We ran r2SCAN+rVV10 on a (2 0 1) slab of monoclinic MoS3 (P2_1/m, No. 11) and found that its surface energy is 0.26 J/m².

We ran PBEsol on the (001) surface of Nb4FeP (P4/mcc) (no spin) and found that its surface energy is 2.55 J/m².